Computed values

Formula  Space group  Case  Functional  Result
MgHg4STe4  I-4m2  -  GGA-PBEsol  minimum optical phonon frequency ω_min at the Γ point (imaginary modes negative) 13.88 1/cm
YPd5Se  P4/mmm  -  MACE-MPA-0 (machine-learned potential)  minimum optical phonon frequency ω_min at the Γ point (imaginary modes negative) 81.91 1/cm
InAl3Sb2As2  Cm  (010)-plane biaxial strain: +0.8%  GGA-PBEsol  minimum optical phonon frequency ω_min at the Γ point (imaginary modes negative) 36.39 1/cm
Ti6C3N2  C2/m  -  GFN1-xTB (tight binding)  minimum optical phonon frequency ω_min at the Γ point (imaginary modes negative) 196.0 1/cm
Cs2RbAsF6  Fm-3m  +0.8% axial strain in the [110] direction  HSE06  minimum optical phonon frequency ω_min at the Γ point (imaginary modes negative) -79.02 1/cm
BaV2PdO8  P-3  -  vdW-DF2  minimum optical phonon frequency ω_min at the Γ point (imaginary modes negative) 71.59 1/cm
NiRu  P4/mmm  -  PET-OMat-S (machine-learned potential)  minimum optical phonon frequency ω_min at the Γ point (imaginary modes negative) 180.5 1/cm
TiTa3Si2  Fmm2  -  GGA-PBEsol  minimum optical phonon frequency ω_min at the Γ point (imaginary modes negative) 114.1 1/cm; dimensionless electron–phonon coupling λel-ph 0.408; 300 K electron mean free path 4.426 nm